First-principles data

Formula & Space group & Case & observed & Functional & Remark & Result \\
\hline
trimagnesium dinitride & P63/mmc & 600 K & - & DFT-r2SCAN & - & frequency below which phonons contribute 50% of κL in 100 nm grains 164 cm⁻¹; frequency below which phonons contribute 90% of κL in 100 nm grains 410 cm⁻¹ \\
V-Ir-Rh compound VIr6Rh & P4/mmm & neutral interstitial hydrogen (H_i), 32-atom host supercell & - & DFT-PBEsol & - & average DOS within approximately ±0.4 eV of the Fermi level 0.893 states/eV per atom \\
GdYCu2O2Se2 & P4mm & - & - & DFT-HSE06 & - & theoretical VBM–CBM gap 2.44 eV \\
Nb3Te4 (niobium telluride) & P63/m & 300 K & - & r2SCAN+rVV10 & - & phonon frequency below which 50% of the heat is carried 38 cm⁻¹; phonon frequency below which 90% of the heat is carried 98 cm⁻¹ \\
rutile SnO2 & P42/mnm & F on O's site next to Ta on Sn's site & - & DFT-r2SCAN & - & complex binding energy (energy cost of separating the pair) for (F_O–Ta_Sn)[+2] formed from F_O[+1] + Ta_Sn[+1] -0.36 eV \\
V-Ni-Zn compound VNi5Zn4 & P4/mmm & - & - & DFT-r2SCAN & - & reflectance at 450 nm 48 %; reflectance at 550 nm 58 %; reflectance at 633 nm 62 %; reflectance at 650 nm 62 % \\
strontium nickel niobate & P-3m1 & - & - & DFT-HSE06 & - & theoretical VBM–CBM gap 4.07 eV \\
La2ZnS4 (lanthanum zinc sulfide) & Pnma & 300 K & - & r2SCAN+rVV10 & - & phonon frequency below which 50% of the heat is carried 31 cm⁻¹; phonon frequency below which 90% of the heat is carried 98 cm⁻¹ \\
Ru-Ir-Ni compound Ru4Ir4Ni & I4/mmm & (1 0 0) surface, 8.0 Å slab & - & DFT-HSE06 & - & theoretical VBM–CBM gap 0.00 eV \\
Tl2PtAs4Se8 & P-1 & - & - & r2SCAN+rVV10 & - & crystal density 6.33 g/cc; cohesive energy per atom 3.21 eV atom⁻¹ \\
amorphous Cu–Pd–Zr–B (59 at.% Cu, 13 at.% Pd, 7 at.% Zr and 21 at.% B) & - & - & - & DFT-r2SCAN & a learned potential made the glass & mass per unit volume 8.454 g/cc; formation energy E_f -0.013 eV atom⁻¹ \\
Ni2AuAg & Fm-3m & on the lattice of Ni2AuSn & - & LAK & - & theoretical VBM–CBM gap 0.00 eV \\
Nb2CS2 & R-3m & - & - & r2SCAN+rVV10 & without LO-TO splitting & highest Γ-point phonon frequency 569 cm⁻¹ \\
Ba2ScAlSe5 (barium scandium aluminum selenide) & Cmc21 & - & - & r2SCAN+rVV10 & - & distance to the convex hull 9 meV per atom; cohesive energy per atom 4.83 eV atom⁻¹; crystal density 4.90 g/cc \\
barium superoxide & P21/c & - & - & DFT-r2SCAN & - & B/G ratio 2.03; longitudinal wave velocity 3.56 km/s; transverse wave speed cT 1.94 km/s; average sound speed v_avg 2.16 km/s; Debye temperature (ΘD) 251 K; lower limit of lattice thermal conductivity 0.63 W/m·K \\
C18H24CdN10O6 & P-1 & holes & - & r2SCAN with spin–orbit coupling & The holes are so heavy that they may hop rather than move in bands, which the calculation assumes & Seebeck coefficient α for a doping density of 1e+18/cm³ at 600 K 722 μV/K; Seebeck coefficient α for a doping density of 1e+19/cm³ at 600 K 524 μV/K; Seebeck coefficient α for a doping density of 1e+20/cm³ at 600 K 325 μV/K; Seebeck coefficient α for a doping density of 1e+21/cm³ at 600 K 127 μV/K \\
MgCd2ZnSe4 & I-4 & Al on Mg's site, in the growth that favours it most & - & r2SCAN+rVV10 with HSE06 band edges & - & E_form (EF at midgap) -0.54 eV \\
Ga2Al5As4Sb3 & R3m & - & - & DFT-PBEsol & - & softest optical mode frequency at q = 0 (negative if unstable) 30.76 cm⁻¹ \\
Cs2Pt(IO3)6 & R-3 & - & - & DFT-r2SCAN & - & m*_DOS (electrons) 18 m_0; CB effective density of states at 300 K 1.9e+21 cm⁻³; energy separation between the two lowest conduction bands 0.00 eV; effective mass of holes 7.8 m_0; DOS effective mass m*_DOS (holes) 13 m_0; Nv at 300 K 1.1e+21 cm⁻³ \\
Bi3CuO6 (bismuth copper oxide) & Cmc21 & - & - & DFT-HSE06 & - & maximum absolute local magnetic moment on Cu (atomic-sphere integration) 0.52 μ_B; maximum absolute local magnetic moment on O (atomic-sphere integration) 0.13 μ_B \\
Na3CeRh2Se6 (sodium cerium rhodium selenide) & C2/m & - & - & DFT-r2SCAN & - & cell volume per atom 22.4 Å³/atom \\
In-Sn-Bi compound In5Sn4Bi & P4/mmm & - & - & DFT-r2SCAN & - & bare intraband plasma frequency ħω_p 8.69 eV; lowest principal unscreened plasma frequency 7.41 eV; first (lowest) plasmon energy 12.01 eV; localised surface plasmon Q factor (−ε1/ε2) for 633 nm light 1.1; solar absorptance of an opaque sample 14 %; VLT (10 nm film) 11 % \\
4H-carborundum & P63mc & - & formation enthalpy = -66.6 kJ/mol (4H) & DFT-r2SCAN & - & ΔHf -0.30 eV atom⁻¹ \\
β1-Cu3Al & - & single titanium impurity atom & - & DFT-r2SCAN & it replaces Cu; with a chemical potential of -0.06 eV for the replaced atom & ΔH_sol (elemental solute reference) -0.01 eV \\
K2CaZn2O4 & C2/m & - & - & DFT-HSE06 & - & theoretical smallest direct gap 3.53 eV; theoretical energy gap including spin-orbit interaction 3.51 eV \\
NaScGe2O6 & C2/c & at 600 K & - & DFT-r2SCAN & - & phonon frequency below which 50% of the heat is carried 67 cm⁻¹; phonon frequency below which 90% of the heat is carried 380 cm⁻¹ \\
CuAs (copper arsenide) & P63/mmc & - & - & DFT-r2SCAN & - & stiffness matrix element C11 158 GPa; stiffness matrix element C12 108 GPa; stiffness matrix element C13 75.0 GPa; stiffness matrix element C33 191 GPa; stiffness matrix element C44 24.5 GPa \\
Mg-In-Sn compound Mg3InSn & P21/m & - & - & DFT-r2SCAN & - & real part of the dielectric constant at a wavelength of 633 nm -35; dielectric loss factor ε″ at 633 nm wavelength 25 \\
LaCuSnS3 & Pnma & - & - & r2SCAN shifted to the HSE06 gap & - & a-axis refractive index at 589 nm 3.50; n (E ∥ b, λ = 589 nm) 3.93; RI at 589 nm (along c) 3.27 \\
ZrMo2B4 & Immm & - & - & DFT-r2SCAN & - & g(EF) 0.35 per eV per atom \\
BaSrInSbO6 & F-43m & - & - & DFT-r2SCAN & has imaginary modes; without LO-TO splitting & highest Γ-point phonon frequency 784 cm⁻¹ \\
V-Co-Ni-Rh compound VCoNiRh & Pmmm & - & - & r2SCAN with spin–orbit coupling & - & spin-only magnetisation 0.21 T \\